First-principles data

We ran PBEsol+U on ScPb₂VO₆ [P4/mmm, No. 123] and found that its volume of the conventional unit cell is 124.3 Å³ and its number of atoms in the cell is 10. We ran SevenNet-0 (machine-learned potential) on Mg₃Zn₂CdS₃Se₃ [P31m, No. 157] and found that its volume of the conventional unit cell (12 atoms) is 292.0 Å³. When Na₃Cr₃VO₈ [C2/m, No. 12] is calculated with PBE+U, the volume of the conventional unit cell (30 atoms) is 343.5 Å³. When Cu₂Ge₃O₈ [C2/m, No. 12] is calculated with PBEsol (remark: not the ground state), the volume of the conventional unit cell is 269.5 Å³ and the number of atoms in the cell is 26. When Li₂BaTb₂Sc₂Te₆ [R3̄m, No. 166] is calculated with r2SCAN, the volume of the conventional unit cell (hexagonal axes, 39 atoms) is 1103 Å³ and the volume per atom is 28.27 Å³. We ran r2SCAN on Sc₂BC₂ [I4/mmm, No. 139] and found that its volume of the conventional unit cell is 118.4 Å³, its number of atoms in the cell is 10 and its volume per atom is 11.84 Å³. When ScSI [Pmmn, No. 59] is calculated with HSEsol, the volume of the conventional unit cell is 179.2 Å³ and the number of atoms in the cell is 6. We ran HSE06 on Li₂LaGeN₃ [C2/m, No. 12] and found that its volume of the conventional unit cell (Z = 4) is 413.8 Å³ and its volume per atom is 14.78 Å³. When MnFe₃Ge₄ [R3, No. 146] is calculated with PBEsol, the volume of the conventional unit cell (hexagonal axes, 24 atoms) is 296.1 Å³ and the volume per atom is 12.34 Å³. When YTiCl7 [R3] is calculated with r²SCAN+D4, the volume of the conventional unit cell (hexagonal axes, 27 atoms) is 742.8 Å³. When Sr₂Hg₂InGa₅ [C2, No. 5] is calculated with PET-OMat-S (machine-learned potential), the volume of the conventional unit cell is 490.5 Å³ and the number of formula units Z is 2. When TiMoSi2 [Pmm2] is calculated with MACE-MPA-0 (machine-learned potential) (remark: doubtful: it relaxed to a cell whose proportions differ from the given one's by over 8%), the volume of the conventional unit cell (Z = 1) is 57.13 Å³ and the volume per atom is 14.28 Å³. When BaIr₂In₅ [Immm, No. 71] is calculated with r2SCAN, the volume of the conventional unit cell (Z = 2) is 390.1 Å³ and the volume per atom is 24.38 Å³. When orthorhombic RuB₂ is calculated with PET-OMat-S (machine-learned potential), the volume of the conventional unit cell is 54.02 Å³ and the number of atoms in the cell is 6. We ran WC on YC [Cmcm, No. 63] and found that its volume of the conventional unit cell (Z = 4) is 124.4 Å³. When IrTaNbO₇ [P2₁/c, No. 14] is calculated with r²SCAN+rVV10, the volume of the conventional unit cell is 908.8 Å³ and the number of atoms in the cell is 80. When YNiAs [P63/mmc] is calculated with PBEsol, the volume of the conventional unit cell is 211.7 Å³, the number of formula units Z is 4 and the volume per atom is 17.64 Å³. We ran PET-OMAD-S (machine-learned potential) on CdB [R3̄m, No. 166] and found that its volume of the conventional unit cell (hexagonal axes) is 161.9 Å³ and its number of formula units Z is 6. When YInSe₃ [Pnma, No. 62] is calculated with r²SCAN+rVV10, the volume of the conventional unit cell (Z = 4) is 477.0 Å³. When Mg₁₆SnSi₇O₃₂ [Cm, No. 8] is calculated with r²SCAN0, the volume of the conventional unit cell is 1064 Å³ and the number of formula units Z is 2. We ran r2SCAN on Nb₂CoRhB₂ [Pmc2₁, No. 26] and found that its volume of the conventional unit cell is 139.6 Å³ and its number of atoms in the cell is 12. When La3Si6N11 [P4bm] is calculated with HSE06, the volume of the conventional unit cell (40 atoms) is 501.6 Å³. We ran PET-MAD-S 1.6 (machine-learned potential) on Ga4NAs2Sb [I-4] and found that its volume of the conventional unit cell (16 atoms) is 330.2 Å³. When MoCr₂C [Cmcm, No. 63] is calculated with PET-OMat-S (machine-learned potential), the volume of the conventional unit cell is 169.9 Å³ and the number of atoms in the cell is 16. We ran MACE-MPA-0+D3(BJ) (machine-learned potential) on Ba2SrIn2As3P [Cm] and found that its volume of the conventional unit cell (18 atoms) is 524.2 Å³ and its volume per atom is 29.12 Å³. We ran PET-OMat-S (machine-learned potential) on V₃W₃Cr₂ [Immm, No. 71] and found that its volume of the conventional unit cell is 224.2 Å³ and its number of atoms in the cell is 16. We ran PET-OMat-S (machine-learned potential) on PtCoNi₂Si₈ [P4mm, No. 99] and found that its volume of the conventional unit cell is 166.5 Å³ and its number of formula units Z is 1. We ran r2SCAN on CsRbAu₂Cl₂F₄ [Cm, No. 8] and found that its volume of the conventional unit cell is 513.0 Å³ and its number of formula units Z is 2. When ReSb4 [P-1] is calculated with PBEsol, the volume of the conventional unit cell (Z = 2) is 260.3 Å³. When Cs₃In₂I₇ [I4/mmm, No. 139] is calculated with r²SCAN+rVV10, the volume of the conventional unit cell is 1122 Å³ and the number of formula units Z is 2. We ran MACE-MPA-0 (machine-learned potential) on PtCu₂Al₃ [Cmmm, No. 65] and found that its volume of the conventional unit cell (Z = 2) is 164.8 Å³ and its volume per atom is 13.73 Å³. When PbSi₇ [Cm, No. 8] is calculated with HSE06, the volume of the conventional unit cell is 352.5 Å³ and the number of atoms in the cell is 16.